Ge5S2Se4Te4 in P3m1
functional: rev-vdW-DF2
volume of the conventional unit cell: 357.9 Å³
number of formula units Z: 1
volume per atom: 23.86 Å³

B1 AgF
functional: DFT (LDA)
volume of the conventional unit cell: 111.4 Å³
number of atoms in the cell: 8
volume per atom: 13.92 Å³

Pb4SiGe3 in Pmm2
functional: DFT-PBEsol
volume of the conventional unit cell: 235.0 Å³
number of atoms in the cell: 8

Ba6Al4(B6O13)(B6O14)(BO3)2 in P-1
functional: B3LYP
volume of the conventional unit cell (114 atoms): 1480 Å³

Ruddlesden–Popper O7Sr3Ti2
functional: SCAN
volume of the conventional unit cell: 307.4 Å³
number of formula units Z: 2

AsGa3InSb3 in P3m1
functional: DFT (LDA)
volume of the conventional unit cell: 221.1 Å³
number of formula units Z: 1

FeNa3O3 in P2_1/c
functional: r2SCAN+U
volume of the conventional unit cell (Z = 4): 378.0 Å³
volume per atom: 13.50 Å³

AgLuPb in P6_3mc
functional: DFT-r2SCAN
volume of the conventional unit cell: 143.8 Å³
number of atoms in the cell: 6